DFT results

1. tetragonal ZnPd2La2 (P4/mbm, no. 127): r2SCAN energy above the convex hull 42 meV/atom, cohesion energy 4.24 eV atom⁻¹, DOS at E_F 0.57 per eV per atom, unrenormalised electronic heat capacity coefficient 6.75 mJ/(mol K²), density 7.78 g/cm³
2. tetragonal ThCeSe2 (I41/amd, no. 141): r2SCAN+rVV10 energy above the convex hull 12 meV/atom, cohesion energy 5.95 eV atom⁻¹, DOS at E_F 0.77 per eV per atom, unrenormalised electronic heat capacity coefficient 7.24 mJ/(mol K²), density 8.36 g/cm³, SOC-corrected formation energy -1.920 eV atom⁻¹
3. trigonal RuMn8Mo3 (P3m1, no. 156): r2SCAN energy above the convex hull 143 meV/atom, cohesion energy 3.99 eV atom⁻¹, DOS at E_F 0.87 per eV per atom, unrenormalised electronic heat capacity coefficient 24.6 mJ/(mol K²), density 8.68 g/cm³
4. Gd2CuSi3 (Fmmm): r2SCAN energy above the convex hull 0.0 meV/atom, cohesion energy 5.09 eV atom⁻¹, DOS at E_F 0.25 per eV per atom, unrenormalised electronic heat capacity coefficient 3.60 mJ/(mol K²), density 6.71 g/cm³
5. orthorhombic Zn2Ni5 (Cccm, no. 66): r2SCAN energy above the convex hull 110 meV/atom, cohesion energy 3.78 eV atom⁻¹, DOS at E_F 0.88 per eV per atom, unrenormalised electronic heat capacity coefficient 14.49 mJ/(mol K²), density 8.71 g/cm³
6. orthorhombic Zn2Pt5Pd (Pbam, no. 55): r2SCAN energy above the convex hull 12 meV/atom, cohesion energy 4.79 eV atom⁻¹, DOS at E_F 0.98 per eV per atom, unrenormalised electronic heat capacity coefficient 18.48 mJ/(mol K²), density 17.08 g/cm³, SOC-corrected formation energy -0.339 eV atom⁻¹
7. rhombohedral Bi8Au3Ni (R-3, no. 148): r2SCAN+rVV10 energy above the convex hull 9 meV/atom, cohesion energy 3.05 eV atom⁻¹, DOS at E_F 0.53 per eV per atom, unrenormalised electronic heat capacity coefficient 14.9 mJ/(mol K²), density 12.14 g/cm³, SOC-corrected formation energy 0.032 eV atom⁻¹
8. monoclinic Co3Cr4Y2C3 (C2/c, no. 15): r2SCAN energy above the convex hull 136 meV/atom, cohesion energy 5.02 eV atom⁻¹, DOS at E_F 0.53 per eV per atom, unrenormalised electronic heat capacity coefficient 15.1 mJ/(mol K²), density 6.54 g/cm³
9. orthorhombic Al3Zr2 (Fdd2, no. 43): r2SCAN energy above the convex hull 8 meV/atom, cohesion energy 5.00 eV atom⁻¹, DOS at E_F 0.49 per eV per atom, unrenormalised electronic heat capacity coefficient 5.75 mJ/(mol K²), density 4.70 g/cm³; vs observed: density 4.7 g/cm³ (X-ray density)
10. orthorhombic Mn6CaGe6 (Immm, no. 71): r2SCAN energy above the convex hull 72 meV/atom, cohesion energy 3.66 eV atom⁻¹, DOS at E_F 0.41 per eV per atom, unrenormalised electronic heat capacity coefficient 12.6 mJ/(mol K²), density 6.50 g/cm³
11. SrCa4Al5Sn (P-6m2): r2SCAN energy above the convex hull 59 meV/atom, cohesion energy 3.26 eV atom⁻¹, DOS at E_F 0.37 per eV per atom, unrenormalised electronic heat capacity coefficient 9.6 mJ/(mol K²), density 2.89 g/cm³, SOC-corrected formation energy -0.413 eV atom⁻¹
12. MgHf2ZrIr4 (R-3m): r2SCAN energy above the convex hull 81 meV/atom, cohesion energy 6.97 eV atom⁻¹, DOS at E_F 0.67 per eV per atom, unrenormalised electronic heat capacity coefficient 12.72 mJ/(mol K²), density 15.1 g/cm³, SOC-corrected formation energy -0.879 eV atom⁻¹
13. monoclinic Sc5Se2 (C2/c, no. 15): r2SCAN energy above the convex hull 78 meV/atom, cohesion energy 4.57 eV atom⁻¹, DOS at E_F 0.94 per eV per atom, unrenormalised electronic heat capacity coefficient 15.54 mJ/(mol K²), density 4.12 g/cm³
14. tetragonal Ni4La2SbAs3 (P-4m2, no. 115): r2SCAN energy above the convex hull 49 meV/atom, cohesion energy 4.60 eV atom⁻¹, DOS at E_F 0.44 per eV per atom, unrenormalised electronic heat capacity coefficient 10.3 mJ/(mol K²), density 8.00 g/cm³, SOC-corrected formation energy -0.840 eV atom⁻¹
15. orthorhombic ZnCu14As (Amm2, no. 38): r2SCAN energy above the convex hull 50 meV/atom, cohesion energy 3.66 eV atom⁻¹, DOS at E_F 0.28 per eV per atom, unrenormalised electronic heat capacity coefficient 10.6 mJ/(mol K²), density 8.98 g/cm³
16. HfNi4Ir (F-43m): r2SCAN energy above the convex hull 1 meV/atom, cohesion energy 5.76 eV atom⁻¹, DOS at E_F 0.63 per eV per atom, unrenormalised electronic heat capacity coefficient 8.94 mJ/(mol K²), density 13.49 g/cm³, SOC-corrected formation energy -0.418 eV atom⁻¹
17. tetragonal Cu2Pd9Co (P4/mmm, no. 123): r2SCAN energy above the convex hull 17 meV/atom, cohesion energy 4.16 eV atom⁻¹, DOS at E_F 0.91 per eV per atom, unrenormalised electronic heat capacity coefficient 25.8 mJ/(mol K²), density 11.15 g/cm³
18. tetragonal Al2Ir2NiCoV2 (P-4m2, no. 115): r2SCAN energy above the convex hull 19 meV/atom, cohesion energy 5.66 eV atom⁻¹, DOS at E_F 0.52 per eV per atom, unrenormalised electronic heat capacity coefficient 9.84 mJ/(mol K²), density 10.54 g/cm³, SOC-corrected formation energy -0.637 eV atom⁻¹
19. Ta3W (Cmmm): r2SCAN energy above the convex hull 39 meV/atom, cohesion energy 7.98 eV atom⁻¹, DOS at E_F 0.98 per eV per atom, unrenormalised electronic heat capacity coefficient 9.28 mJ/(mol K²), density 17.32 g/cm³, SOC-corrected formation energy -0.023 eV atom⁻¹
20. tetragonal In2Zr9Sc (P4/mmm, no. 123): r2SCAN energy above the convex hull 37 meV/atom, cohesion energy 5.18 eV atom⁻¹, DOS at E_F 1.04 per eV per atom, unrenormalised electronic heat capacity coefficient 29.5 mJ/(mol K²), density 6.67 g/cm³
21. monoclinic CaAsP (Pm, no. 6): r2SCAN energy above the convex hull 84 meV/atom, cohesion energy 3.62 eV atom⁻¹, DOS at E_F 0.011 per eV per atom, unrenormalised electronic heat capacity coefficient 0.09 mJ/(mol K²), density 3.71 g/cm³
22. monoclinic AlAg2Ca2 (C2/m, no. 12): r2SCAN energy above the convex hull 39 meV/atom, cohesion energy 3.00 eV atom⁻¹, DOS at E_F 0.62 per eV per atom, unrenormalised electronic heat capacity coefficient 7.30 mJ/(mol K²), density 4.37 g/cm³
23. ScCu4P2 (P42/mnm): r2SCAN energy above the convex hull 8 meV/atom, cohesion energy 4.31 eV atom⁻¹, DOS at E_F 0.24 per eV per atom, unrenormalised electronic heat capacity coefficient 4.06 mJ/(mol K²), density 6.47 g/cm³
24. hexagonal Zn3Cu2Zr (P63/mmc, no. 194): r2SCAN energy above the convex hull 45 meV/atom, cohesion energy 3.18 eV atom⁻¹, DOS at E_F 0.38 per eV per atom, unrenormalised electronic heat capacity coefficient 5.34 mJ/(mol K²), density 7.84 g/cm³
25. orthorhombic Pt6Rh5Ni (Immm, no. 71): r2SCAN energy above the convex hull 15 meV/atom, cohesion energy 5.53 eV atom⁻¹, DOS at E_F 1.33 per eV per atom, unrenormalised electronic heat capacity coefficient 37.7 mJ/(mol K²), density 16.8 g/cm³, SOC-corrected formation energy -0.041 eV atom⁻¹
26. rhombohedral Ag6IrBa12 (R-3, no. 148): r2SCAN energy above the convex hull 54 meV/atom, cohesion energy 2.75 eV atom⁻¹, DOS at E_F 0.66 per eV per atom, unrenormalised electronic heat capacity coefficient 29.6 mJ/(mol K²), density 4.78 g/cm³, SOC-corrected formation energy -0.173 eV atom⁻¹
27. monoclinic Sn4IrRh3 (Pm, no. 6): r2SCAN energy above the convex hull 1 meV/atom, cohesion energy 4.99 eV atom⁻¹, DOS at E_F 0.39 per eV per atom, unrenormalised electronic heat capacity coefficient 7.36 mJ/(mol K²), density 10.71 g/cm³, SOC-corrected formation energy -0.420 eV atom⁻¹
28. monoclinic Cu2TlK2Cl6 (C2/m, no. 12): r2SCAN+U+rVV10 energy above the convex hull 95 meV/atom, DOS at E_F 0.50 per eV per atom, unrenormalised electronic heat capacity coefficient 12.9 mJ/(mol K²), density 3.32 g/cm³, SOC-corrected formation energy -1.268 eV atom⁻¹
29. monoclinic Al4Mo3Ge2 (C2, no. 5): r2SCAN energy above the convex hull 45 meV/atom, cohesion energy 4.59 eV atom⁻¹, DOS at E_F 0.33 per eV per atom, unrenormalised electronic heat capacity coefficient 7.02 mJ/(mol K²), density 6.65 g/cm³
30. tetragonal AgPd12Hf3 (P4/mmm, no. 123): r2SCAN energy above the convex hull 0.0 meV/atom, cohesion energy 5.14 eV atom⁻¹, DOS at E_F 0.28 per eV per atom, unrenormalised electronic heat capacity coefficient 10.6 mJ/(mol K²), density 12.66 g/cm³, SOC-corrected formation energy -0.693 eV atom⁻¹
31. monoclinic Ga2Cu3Ti4 (C2/m, no. 12): r2SCAN energy above the convex hull 49 meV/atom, cohesion energy 4.30 eV atom⁻¹, DOS at E_F 0.42 per eV per atom, unrenormalised electronic heat capacity coefficient 8.82 mJ/(mol K²), density 6.62 g/cm³
32. tetragonal In2Sc2La2O (I4/mmm, no. 139): r2SCAN energy above the convex hull 0.0 meV/atom, cohesion energy 4.73 eV atom⁻¹, DOS at E_F 0.26 per eV per atom, unrenormalised electronic heat capacity coefficient 4.27 mJ/(mol K²), density 5.84 g/cm³